Simulation summary

Compound	Symmetry	Theory	Result
LiCrO2 (lithium chromium oxide)	I4_1/amd, #141	r²SCAN+U	volume of the unit cell (16 atoms) 136.2 Å³
In1 N4 Ti3	Pm-3m, #221	MACE-MPA-0 (machine-learned potential)	volume of the unit cell 84.35 Å³; number of atoms in the cell 8; volume per atom 10.54 Å³
B2 Co1 Ni1	Pmc2_1, #26	DFT (LDA)	volume of the unit cell (8 atoms) 60.50 Å³; volume per atom 7.563 Å³
Al1 Hf4 Sn1	I422, #97	DFT-r2SCAN	volume of the unit cell 253.6 Å³; number of atoms in the cell 12; volume per atom 21.13 Å³
Au2 Nb2 Ti1	I4/mmm, #139	DFT-PBEsol	volume of the unit cell 169.7 Å³; number of formula units Z 2
Re2 Ta1	P-3m1, #164	DFT-PBEsol	volume of the unit cell 46.43 Å³; number of atoms in the cell 3
NaCrSe2	R-3m	SevenNet-0 (machine-learned potential)	volume of the unit cell (hexagonal axes, 12 atoms) 253.1 Å³; volume per atom 21.09 Å³
Li2MgCdN2	R3m	BEEF-vdW	volume of the unit cell (hexagonal axes) 212.4 Å³; number of formula units Z 3
Ca1 Na2 O4 Zr1	C2/m, #12	DFT-PBEsol	volume of the unit cell (16 atoms) 205.7 Å³; volume per atom 12.86 Å³
PbHfO3 (lead hafnate)	R-3, #148	optB88-vdW	volume of the unit cell (hexagonal axes) 487.2 Å³; number of formula units Z 6
Y2ScIr	P21/c	DFT-r2SCAN	volume of the unit cell (16 atoms) 406.2 Å³; volume per atom 25.39 Å³
Ni2 Si1 Y2	C2/m, #12	PET-OMat-S (machine-learned potential)	volume of the unit cell (10 atoms) 179.7 Å³